compound  space group  system  method  remark  result
LiBe$_2$BO$_4$  No. 121  -  r2SCAN, harmonic, at constant volume  -  harmonic heat capacity C$_V$ at 298 K (r2SCAN) 100.8 J/(mol K)
Cu$_2$TiP$_2$  No. 164  same cell size and shape as Cu$_2$HfP$_2$  PBEsol+DMFT  -  Sommerfeld coefficient 3.270 mJ/(mol K²)
Ba2Sr6Au  Fm-3m  -  r2SCAN  -  E_above_hull 0.0 meV atom⁻¹; cohesive energy per atom 2.24 eV/atom; DOS at E$_F$ 1.12 per eV per atom; γ$_{bare}$ 23.76 mJ/(mol K²); ρ 3.39 g/cm^3; energy of formation including the spin-orbit interaction -0.212 eV/atom
Lu$_3$Te$_4$  No. 65  -  a learned potential, harmonic, on a structure that the potential relaxed and DFT didn't  -  upper-to-lower edge frequency ratio of the lowest phonon band gap (machine-learning potential, 1 if no gap) 1; zero-point energy from a machine-learned potential 19.3 meV atom⁻¹; vibrational entropy at 298 K by a learned potential 313.6 J/(mol K)
HfTa3Mo4  P4/mmm  -  PBEsol+DMFT  -  Sommerfeld coefficient 19.560 mJ/(mol K²)
YCoNiB2  I-4m2  -  r2SCAN  -  E_above_hull 50 meV atom⁻¹; cohesive energy per atom 5.69 eV/atom; DOS at E$_F$ 0.42 per eV per atom; γ$_{bare}$ 5.00 mJ/(mol K²); ρ 6.47 g/cm^3
Ca2Cu15Ag2  R-3m  -  r2SCAN  -  E_above_hull 33 meV atom⁻¹; cohesive energy per atom 3.64 eV/atom; DOS at E$_F$ 0.30 per eV per atom; γ$_{bare}$ 13.5 mJ/(mol K²); ρ 7.74 g/cm^3
ZrNb$_2$C$_3$  No. 71  -  PBEsol+DMFT  -  Sommerfeld coefficient 4.764 mJ/(mol K²)
BiCoYLa<sub>2</sub>  No. 123  -  r2SCAN+rVV10  -  E_above_hull 91 meV atom⁻¹; cohesive energy per atom 4.57 eV/atom; DOS at E$_F$ 0.77 per eV per atom; γ$_{bare}$ 9.05 mJ/(mol K²); ρ 7.44 g/cm^3; energy of formation including the spin-orbit interaction -0.487 eV/atom
RhCoZnSn  No. 216  (110) surface plane, 4.3 Å thick  PBEsol+DMFT  -  Sommerfeld coefficient 59.96 mJ/(mol K²)
ZnGa$_4$Sn  No. 191  -  r2SCAN  -  E_above_hull 206 meV atom⁻¹; cohesive energy per atom 2.48 eV/atom; DOS at E$_F$ 0.42 per eV per atom; γ$_{bare}$ 6.00 mJ/(mol K²); ρ 6.51 g/cm^3; energy of formation including the spin-orbit interaction 0.208 eV/atom
Fe3Pt4Ag  P4/mmm  -  r2SCAN  -  E_above_hull 13 meV atom⁻¹; cohesive energy per atom 5.22 eV/atom; DOS at E$_F$ 0.61 per eV per atom; γ$_{bare}$ 11.60 mJ/(mol K²); ρ 15.13 g/cm^3; energy of formation including the spin-orbit interaction -0.256 eV/atom
Co$_2$Pt$_2$Ni$_3$  No. 160  -  PBEsol+DMFT  -  Sommerfeld coefficient 136.85 mJ/(mol K²)
Li$_3$Sr$_2$C$_6$O$_6$N$_6$F  No. 176  -  r2SCAN  -  heat capacity at constant volume (50 K) 50 J/(mol K); heat capacity at constant volume (100 K) 142 J/(mol K); heat capacity at constant volume (200 K) 266 J/(mol K); heat capacity at constant volume (298 K) 346 J/(mol K); heat capacity at constant volume (600 K) 480 J/(mol K); heat capacity at constant volume (1000 K) 545 J/(mol K)
Sr2BiNiO6  I4/m  -  r2SCAN+U  -  phonon entropy at 50 K 18 J/(mol K); phonon entropy at 100 K 66 J/(mol K); phonon entropy at 200 K 163 J/(mol K); phonon entropy at 298 K 240 J/(mol K); phonon entropy at 600 K 397 J/(mol K); phonon entropy at 1000 K 520 J/(mol K)
amorphous germanium-arsenic-tellurium (30 at.% Ge, 6 at.% As and 64 at.% Te)  -  -  r2SCAN+rVV10  a learned potential made the glass  vibrational entropy at 300 K 5.60 k_B per atom; zero-point energy 20.8 meV atom⁻¹
CaScSe2  P4/nmm  -  r2SCAN  -  E_above_hull 66 meV atom⁻¹; cohesive energy per atom 4.81 eV/atom; DOS at E$_F$ 0.35 per eV per atom; γ$_{bare}$ 3.32 mJ/(mol K²); ρ 4.39 g/cm^3
Zr$_4$CoC$_2$  No. 63  -  r2SCAN  -  E_above_hull 81 meV atom⁻¹; cohesive energy per atom 6.74 eV/atom; DOS at E$_F$ 0.41 per eV per atom; γ$_{bare}$ 6.72 mJ/(mol K²); ρ 6.76 g/cm^3
Sr$_2$InGeS$_5$  No. 36  -  r2SCAN  -  E_above_hull 63 meV atom⁻¹; cohesive energy per atom 4.13 eV/atom; DOS at E$_F$ 0.06 per eV per atom; γ$_{bare}$ 1.26 mJ/(mol K²); ρ 4.07 g/cm^3
Fe6Ga5  C2/m  -  r2SCAN  -  phonon entropy at 50 K 29 J/(mol K); phonon entropy at 100 K 107 J/(mol K); phonon entropy at 200 K 249 J/(mol K); phonon entropy at 298 K 348 J/(mol K); phonon entropy at 600 K 532 J/(mol K); phonon entropy at 1000 K 671 J/(mol K)
gamma-TiAl  P4/mmm  -  PBEsol+DMFT  -  Sommerfeld coefficient 5.782 mJ/(mol K²)
Fe$_3$AlGe  No. 166  -  PBEsol+DMFT  -  Sommerfeld coefficient 65.50 mJ/(mol K²)
La$_3$Ga$_2$Al  No. 123  -  r2SCAN  -  E_above_hull 75 meV atom⁻¹; cohesive energy per atom 4.05 eV/atom; DOS at E$_F$ 0.36 per eV per atom; γ$_{bare}$ 5.16 mJ/(mol K²); ρ 5.95 g/cm^3
In$_3$Sn$_2$Bi  No. 11  -  r2SCAN  -  E_above_hull 71 meV atom⁻¹; cohesive energy per atom 2.62 eV/atom; DOS at E$_F$ 0.45 per eV per atom; γ$_{bare}$ 6.36 mJ/(mol K²); ρ 7.77 g/cm^3; energy of formation including the spin-orbit interaction 0.043 eV/atom